Computed values

When cubic perovskite PbMoO3 (space group Pm-3m) is calculated with DFT (r2SCAN), the volume of the unit cell is 64.50 Å³ and the number of atoms in the cell is 5.
We ran CHGNet 0.3.0 (machine-learned potential) on RhCo3 (space group P-6m2, no. 187) and found that its unit cell volume is 47.80 Å³, its number of atoms in the cell is 4 and its volume per atom is 11.95 Å³.
When Ba2Mg2BiSbH2 (space group P21/m, no. 11) is calculated with DFT-PBEsol, the unit cell volume is 397.1 Å³, the number of formula units Z is 2 and the volume per atom is 24.82 Å³.
When GeV3O9 (space group Cc, no. 9) is calculated with r²SCAN+U, the cell volume V (Z = 4) is 688.0 Å³ and the volume per atom is 13.23 Å³.
When Zn4SSe2Te (space group Amm2, no. 38) is calculated with MACE-MPA-0 (machine-learned potential), the unit cell volume is 387.7 Å³ and the number of atoms in the cell is 16.
We ran r²SCAN+D3(BJ) on Ca2H3Br (space group P-3m1, no. 164) and found that its volume of the unit cell is 87.93 Å³ and its number of atoms in the cell is 6.
We ran PET-OMAD-S (machine-learned potential) on In5AlSb6 (space group P3m1, no. 156) and found that its volume of the conventional unit cell is 403.9 Å³ and its number of atoms in the cell is 12.
We ran DFT (r2SCAN) on CaMgSb2 (space group I4/mmm, no. 139) and found that its volume of the unit cell is 446.1 Å³ and its number of formula units Z is 4.
We ran SevenNet-0+D3(BJ) (machine-learned potential) on BeCuGaS3 (space group Cm, no. 8) and found that its volume of the conventional unit cell is 201.3 Å³ and its number of atoms in the cell is 12.
When TaPt5Al (space group P4/mmm) is calculated with DFT (r2SCAN), the cell volume (Z = 1) is 110.7 Å³.
We ran hybrid DFT (HSE06) on NaAg7Ta4Nb4O24 (space group I4mm, no. 107) and found that its unit-cell volume (Z = 2) is 987.2 Å³.
We ran optB88-vdW on anatase-type ZrO2 (space group I41/amd) and found that its conventional cell volume is 175.8 Å³, its number of atoms in the cell is 12 and its volume per atom is 14.65 Å³.
We ran DFT-PBEsol on cubic BaTiO3 (space group Pm-3m) and found that its unit-cell volume (Z = 1) is 63.10 Å³.
We ran DFT-PBEsol on BaSr3Mg2Sb2As2 (space group Cm, no. 8) and found that its unit-cell volume is 631.5 Å³ and its number of formula units Z is 2.
We ran PBE+D3(BJ) on γ-indium monoselenide (space group R3m, no. 160) and found that its unit cell volume (hexagonal axes, 12 atoms) is 350.3 Å³ and its volume per atom is 29.19 Å³.
We ran SevenNet-l3i5 (machine-learned potential) on Cr2HfCN2 (space group I4/mmm, no. 139) (remark: not the ground state) and found that its unit cell volume is 123.1 Å³ and its number of atoms in the cell is 12.
We ran r²SCAN+U on Cu(AsF6)F (space group Imma, no. 74) and found that its cell volume V (Z = 4) is 502.2 Å³.
We ran DFT-PBEsol on Si2GeC (space group P-4m2, no. 115) and found that its volume of the unit cell is 59.55 Å³ and its number of formula units Z is 1.
When LiMnF4 (space group P21/c, no. 14) is calculated with MACE-MPA-0 (machine-learned potential), the unit cell volume (12 atoms) is 141.2 Å³.
When CuZn2Ge (space group Pmm2) is calculated with DFT (r2SCAN), the unit cell volume is 58.75 Å³ and the number of formula units Z is 1.
When Zr2Ir3PtCu2 (space group Cmmm, no. 65) is calculated with DFT (r2SCAN), the unit cell volume is 242.6 Å³, the number of formula units Z is 2 and the volume per atom is 15.16 Å³.
We ran DFT (r2SCAN) on SrGe2Sb2 (space group C2/m, no. 12) and found that its volume of the conventional unit cell (10 atoms) is 286.8 Å³.
We ran r²SCAN+D4 on KClF (space group I4/mmm, no. 139) and found that its unit cell volume (12 atoms) is 258.7 Å³ and its volume per atom is 21.56 Å³.
When La4Co2ZnCd2 (space group Pm, no. 6) is calculated with MACE-MPA-0 (machine-learned potential), the volume of the unit cell is 227.8 Å³ and the number of atoms in the cell is 9.
When N3S3Cl3 (space group P21/m, no. 11) is calculated with r²SCAN+rVV10, the cell volume V is 362.7 Å³, the number of formula units Z is 2 and the volume per atom is 20.15 Å³.
When LaYO3 (space group P3m1) is calculated with DFT-PBEsol, the volume of the unit cell is 73.20 Å³ and the number of formula units Z is 1.
When Sr2IrZn (space group Amm2, no. 38) is calculated with PET-MAD-S 1.6 (machine-learned potential), the cell volume V (8 atoms) is 222.9 Å³.
When C6H12N4O8Sn (space group P-1, no. 2) is calculated with r²SCAN+D3(BJ), the volume of the conventional unit cell is 643.9 Å³ and the number of atoms in the cell is 62.
When Zn16SnGe8Si7N32 (space group P1, no. 1) is calculated with r²SCANh, the unit cell volume is 698.9 Å³, the number of formula units Z is 1 and the volume per atom is 10.92 Å³.
We ran PET-OMat-S (machine-learned potential) on SrNiGe3 (space group I4mm) and found that its volume of the unit cell is 194.9 Å³, its number of formula units Z is 2 and its volume per atom is 19.49 Å³.
When C5H3ClN2O2 (space group P1, no. 1) is calculated with r²SCAN+D3(BJ), the unit cell volume (13 atoms) is 146.1 Å³ and the volume per atom is 11.24 Å³.
When KEuIrH6 (space group F-43m, no. 216) is calculated with DFT (r2SCAN), the unit cell volume is 452.9 Å³, the number of formula units Z is 4 and the volume per atom is 12.58 Å³.